{"formula": "Nb3W2", "sg": "R-3m, #166", "xc": "PBEsol+DMFT", "coefficient of the T-linear term in the electronic heat capacity [mJ/(mol K²)]": 9.330}
{"formula": "Y2Fe2Ga", "sg": "Immm, #71", "xc": "PBEsol+DMFT", "coefficient of the T-linear term in the electronic heat capacity [mJ/(mol K²)]": 46.390}
{"formula": "Mg2NiAl", "sg": "P63/mmc, #194", "case": "-0.75% uniaxial strain along [1-100]", "xc": "PBEsol+DMFT", "coefficient of the T-linear term in the electronic heat capacity [mJ/(mol K²)]": 3.352}
{"formula": "Co3Cu2AgIn2", "sg": "R3m, #160", "xc": "PBEsol+DMFT", "coefficient of the T-linear term in the electronic heat capacity [mJ/(mol K²)]": 45.560}
{"formula": "Co3CuAg4", "sg": "P3m1, #156", "xc": "PBEsol+DMFT", "coefficient of the T-linear term in the electronic heat capacity [mJ/(mol K²)]": 87.60}
{"formula": "Zr2CrIr", "sg": "Cmmm, #65", "xc": "PBEsol+DMFT", "coefficient of the T-linear term in the electronic heat capacity [mJ/(mol K²)]": 13.568}
{"formula": "Zr4V4Al3Ga", "sg": "Amm2, #38", "xc": "PBEsol+DMFT", "coefficient of the T-linear term in the electronic heat capacity [mJ/(mol K²)]": 32.02}
{"formula": "MgNbPt2", "sg": "P4/mmm, #123", "xc": "PBEsol+DMFT", "coefficient of the T-linear term in the electronic heat capacity [mJ/(mol K²)]": 3.484}